A neutral niobium vacancy in Hf2ZrNbN4 (space group P4/mmm, No. 123) (cell size N_atoms = 32) was studied in PBEsol+DMFT, where its largest lasting moment of a d shell in the paramagnet equals 0.174 μB and its largest instantaneous moment of a d shell equals 1.616 μB.
Within PBEsol+DMFT, PdCu2Te6 (space group P-31m, No. 162) (+1.5% equibiaxial strain in (0001)) is found to have a largest lasting moment of a d shell in the paramagnet of 0.029 μB, a largest instantaneous moment of a d shell of 0.815 μB and a mass enhancement of the quasiparticles of 1.005.
Fe6Co (space group R-3m, No. 166) (pressure: 1.5 GPa) was studied in PBEsol+DMFT, where its largest lasting moment of a d shell in the paramagnet equals 1.878 μB and its largest instantaneous moment of a d shell equals 2.387 μB.
Within PBEsol+DMFT, PdCuTe4 (space group P2/m) is found to have a largest lasting moment of a d shell in the paramagnet of 0.041 μB, a largest instantaneous moment of a d shell of 0.817 μB and a mass enhancement of the quasiparticles of 1.015.
Mo4NbN4 (space group I4/m, No. 87) was studied in PBEsol+DMFT, where its largest lasting moment of a d shell in the paramagnet equals 0.096 μB, its largest instantaneous moment of a d shell equals 1.684 μB and its mass enhancement of the quasiparticles equals 1.131.
Within PBEsol+DMFT, CuAgIrBr6 (space group R3, No. 146) (-2.4% equibiaxial strain in (0001)) is found to have a largest lasting moment of a d shell in the paramagnet of 0.000 μB, a largest instantaneous moment of a d shell of 0.091 μB and a mass enhancement of the quasiparticles of 1.000.
Pd6Ni (space group C2/m, No. 12) was studied in PBEsol+DMFT, where its largest lasting moment of a d shell in the paramagnet equals 0.810 μB and its largest instantaneous moment of a d shell equals 1.056 μB.
Pd5Si (space group P-62m) was studied in PBEsol+DMFT, where its largest lasting moment of a d shell in the paramagnet equals 0.027 μB, its largest instantaneous moment of a d shell equals 0.702 μB and its mass enhancement of the quasiparticles equals 1.061.
Aluminum incorporated on the silicon sublattice in Fe6CoSi (space group P4/mmm, No. 123) (1/4 substitution) was studied in PBEsol+DMFT, where its largest lasting moment of a d shell in the paramagnet equals 2.098 μB and its largest instantaneous moment of a d shell equals 2.462 μB.
Ti2AlC MAX phase (space group P63/mmc, No. 194) was studied in PBEsol+DMFT, where its largest lasting moment of a d shell in the paramagnet equals 0.068 μB, its largest instantaneous moment of a d shell equals 1.553 μB and its mass enhancement of the quasiparticles equals 1.100.
WRu (space group Pm-3m, No. 221) (lattice fixed to that of TiRu) was studied in PBEsol+DMFT, where its largest lasting moment of a d shell in the paramagnet equals 0.331 μB, its largest instantaneous moment of a d shell equals 1.548 μB and its mass enhancement of the quasiparticles equals 1.251.
CoNi8 (space group I4/mmm) was studied in PBEsol+DMFT, where its largest lasting moment of a d shell in the paramagnet equals 1.336 μB, its largest instantaneous moment of a d shell equals 1.770 μB and its mass enhancement of the quasiparticles equals 2.506.